## BaW2TeO9 (space group P21), N_O, 2a position with (x, y, z) = (0.21, 0.68, 0.06)
r2SCAN with HSE06 band edges results
emission linewidth at 300 K for electron capture by the 0 charge state: 0.67 eV

## ScTaFeRu (space group P4mm)
r2SCAN+SOC results
MCA constant: 0.27 MJ/m³
E_MAE: 0.10 meV per magnetic atom

## wolframite InTaO4 (space group P2/c)
r2SCAN meta-GGA results
specific heat (300 K): 0.317 J g⁻¹ K⁻¹

## hexagonal WS2 (0001) on hexagonal ZnO (0001)A
r2SCAN+rVV10 with HSE06 band edges results
valence band step from ZnO to WS2: 0.0226 eV
conduction band step from ZnO to WS2: -0.995 eV

## junction between Al0.625Ga0.375As and In0.5Al0.5P grown on GaAs(001)
HSE06+SOC results
calculated bandgap of Al0.625Ga0.375As: 1.95 eV
calculated bandgap of In0.5Al0.5P: 2.20 eV

## BeS (space group P63mc)
r2SCAN meta-GGA results
maximum electro-optic figure of merit n³r/ε (ε along the field): 0.49 pm/V

## Cu3ZnO4 (space group Cm)
r2SCAN meta-GGA results
calculated smallest direct band-gap energy Eg,dir: 0.10 eV

## V2Mn3Si (space group Cmmm)
r2SCAN+SOC results
BH_max limit: 101 kJ/m³
spin magnetization μ₀M: 0.71 T

## B20 RhSn, mobile electrons
r2SCAN+SOC results
remark: The undoped crystal's own electrons and holes change the coefficient by 10 μV/K or more up to 10²¹ per cm³ at 300 K, up to 10²¹ at 600 K and up to 10²¹ at 900 K, and the second set's often at heavier doping and lower temperature too. Those values, of which some even have their sign reversed, hang on the overlap, and on giving electrons and holes the same relaxation time. HSE06 gives these bands no gap
Seebeck coefficient at 600 K and a carrier concentration of 1e+18 cm⁻³: 39 uV/K
Seebeck coefficient at 600 K and a carrier concentration of 1e+19 cm⁻³: 39 uV/K
Seebeck coefficient at 600 K and a carrier concentration of 1e+20 cm⁻³: 37 uV/K
Seebeck coefficient at 600 K and a carrier concentration of 1e+21 cm⁻³: -9 uV/K

## VMoO5 (space group Cm), temperature: 600 K
r2SCAN+U results
lattice component of thermal conductivity (κl): 3.8 W m⁻¹ K⁻¹
κL (isotopically pure): 3.8 W m⁻¹ K⁻¹
phonon thermal conductivity κph in grains of size 100 nm: 3.1 W m⁻¹ K⁻¹
lattice thermal diffusivity αL: 1.2 mm²/s
volumetric specific heat at constant volume: 3.10 MJ/(m³ K)
heat-capacity-weighted anharmonic linewidth-to-frequency ratio in percent: 5.7

## rocksalt ScS, -2.25% strain along [001], no Poisson relaxation
r2SCAN meta-GGA results
lowest zone-center optical phonon frequency (negative if imaginary): 313.1 cm⁻¹

## Sc3Rh2Si3 (space group Cmcm)
r2SCAN meta-GGA results
calculated E_gap: 0.0 eV

## C13H10ClNO (space group P-1)
r2SCAN+rVV10 results
shear modulus: 7.7 GPa
modulus of elasticity in tension: 19.5 GPa
Poisson's ratio ν: 0.26
mass per unit volume: 1.53 g/cm3
modulus of hydrostatic compression: 12.7 GPa
elastic anisotropy index Aᵁ: 2.5

## PbSnTe2 (space group R3m), V_Pb, in the growth limit that most favours this defect
r2SCAN+rVV10 with HSE06 band edges results
E_form (EF at midgap): -0.42 eV

## CuPtAsS2 (space group Cmc21)
HSE06+SOC results
Seebeck tensor component Saa at 300 K without doping: 138 uV/K
Seebeck tensor component Saa at 600 K without doping: 78 uV/K
Seebeck tensor component Saa at 900 K without doping: 42 uV/K
Sb (undoped, 300 K): -308 uV/K
Sb (undoped, 600 K): -182 uV/K
Sb (undoped, 900 K): -121 uV/K

## film of L10 MnPt (001) on tetragonal Pb2ZrTiO6 (110) [perovskite (100)]
r2SCAN+rVV10 results
minimum interfacial distance: 1.99 Å
dipole-induced potential shift at the interface: 1.65 eV

## LiBi2AsTe2 (space group P-3m1)
r2SCAN+rVV10 results
net spin moment: 0.0 μB per atom

## Ti3NiRh2 (space group P4/mmm)
r2SCAN meta-GGA results
remark: metallic, and in good metals electrons carry most of the heat
B/G ratio: 4.24
longitudinal wave velocity: 5.68 km/s
shear wave velocity: 2.41 km/s
average sound speed v_avg: 2.72 km/s
TD: 334 K
theoretical minimum κL: 0.99 W m⁻¹ K⁻¹

## V8Au (space group I4/mmm), (001)-plane biaxial strain: +2%
r2SCAN meta-GGA results
lattice parameter a: 9.101 Å
c lattice constant: 3.025 Å
mass per unit volume: 8.011 g/cm3
mean nearest-neighbour distance: 2.545 Å
shortest V nearest-neighbour distance: 2.452 Å
d_max from V to its first coordination shell: 3.186 Å

## ZnBeGe2N4 (space group I-4), V_Zn
r2SCAN with HSE06 band edges results
unpaired electron number in the q = -1 state: 1
unpaired electron number in the q = -2 state: 0.00

## 1T-HfS2 (space group P-3m1), electrons
HSE06+SOC results
maximum power factor divided by relaxation time at 300 K: 31 ×10¹⁰ W/(m K² s)
maximum power factor divided by relaxation time at 600 K: 79 ×10¹⁰ W/(m K² s)
maximum power factor divided by relaxation time at 900 K: 120 ×10¹⁰ W/(m K² s)

## K2Ni3F8 (space group C2/m)
r2SCAN+U results
volume per atom: 15 A^3/atom

## CrB-type ThRu
r2SCAN meta-GGA results
average interband contribution to Im(ε) in the 800–2500 nm range: 52

## Ti2PTe2 (space group R-3m)
r2SCAN+rVV10 results
Ti 3d PDOS per atom integrated over occupied states: 2.9
band center ε_3d − EF of occupied Ti states: -2.41 eV
P 3p PDOS per atom integrated over occupied states: 3.9
band center ε_3p − EF of occupied P states: -4.01 eV
Te 5s PDOS per atom integrated over occupied states: 1.8
band center ε_5s − EF of occupied Te states: -11.10 eV

## fcc Cu (100)/scheelite-type SrZnF4 (001) Schottky contact
r2SCAN+rVV10 with HSE06 band edges results
remark: this method failed a lab check: a barrier's change between two metals on one substrate
n-SBH: 2.07 eV
p-SBH: 5.58 eV

## amorphous Hf50Y26Si24 oxide
r2SCAN+rVV10 results
remark: a learned potential made the glass
high-frequency relative permittivity (ε∞): 3.73
relative permittivity εr (static): 15.6

## BaPd2Ga (space group P63/mmc)
r2SCAN meta-GGA results
minimum palladium–gallium bond distance d_min: 2.60 Å
minimum barium–palladium bond distance d_min: 3.29 Å

## Rb2N3I(100) surface (space group P4/mbm), 9.3-Å-thick slab
MS1 results
E_vac − E_VBM: 5.2 eV

## IrPdB (space group Fdd2)
r2SCAN meta-GGA results
calculated E_gap: 0.0 eV

## SrPd4Pt (space group Cmmm)
r2SCAN meta-GGA results
Vzz(Sr): 4.95 ×10²¹ V/m²
asymmetry parameter of the electric field gradient at Sr: 0.07
modulus of the strontium nuclear quadrupole coupling e²Qq/h: 36.5 MHz
highest zero-field quadrupole resonance frequency of the Sr nuclei: 6.08 MHz

## KLuO2 (space group R-3m)
r2SCAN meta-GGA results
mean Bader atomic volume of potassium: 17.9 Å3
mean Bader atomic volume of lutetium: 12.1 Å3
mean Bader atomic volume of oxygen: 15.4 Å3

## Si2C(110) surface (space group P2/m), 7.7-Å-thick slab
r2SCAN meta-GGA results
surface energy σ: 1.7 J/m^2